Within r²SCAN, Hg3OCl4 [P213] is found to have a unit cell volume (32 atoms) of 808.3 Å³. LiMnO4V [Cmcm] was studied in r²SCAN, where its unit cell volume equals 311.6 Å³, its number of atoms in the cell equals 28 and its volume per atom equals 11.13 Å³. WC-type CMo was studied in LDA, where its volume of the conventional unit cell equals 20.09 Å³ and its number of formula units Z equals 1. Within PET-OMat-S (machine-learned potential), CGe2Si2Ta [P3m1] is found to have a unit-cell volume (6 atoms) of 94.65 Å³ and a volume per atom of 15.77 Å³. Be [P6_3/mmc] was studied in PBEsol, where its cell volume V equals 15.68 Å³, its number of atoms in the cell equals 2 and its volume per atom equals 7.841 Å³. Within vdW-DF3-opt1, AsGeNi2Y [I4mm] is found to have a conventional cell volume of 156.9 Å³ and a number of atoms in the cell of 10. Within r²SCAN, Cr7Ge [P4/mmm] is found to have a volume of the unit cell (Z = 1) of 119.4 Å³. Within PBEsol, Ge3N8Si2Zr [Pm] is found to have a cell volume V of 174.1 Å³, a number of formula units Z of 1 and a volume per atom of 12.43 Å³. AlAs5B2Ga2 [Cm] was studied in PBEsol, where its unit cell volume (20 atoms) equals 376.9 Å³. Within LDA, B2CS [P3m1] (remark: doubtful: it relaxed to a cell whose proportions differ from the given one's by over 8%) is found to have a unit cell volume (Z = 1) of 34.98 Å³. AlGaP2 [P-4m2] was studied in r²SCAN, where its conventional cell volume equals 81.49 Å³ and its number of formula units Z equals 1. Within r²SCAN, Sn2TaTi3 [P-3m1] is found to have a unit-cell volume (Z = 1) of 108.7 Å³.